Computed values

Co₃PdNi₂(101) surface in P4/mmm, 4.9 Å slab; r²SCAN; E_vac − E_F: 4.63 eV